Compound & Space group & Case & Functional & Workfunction [eV] \\
\hline
Pd3CuAl4 & R3 & (10-11) surface, ending in PdAl over PdAl and PdAl & DFT-r2SCAN & 4.34 \\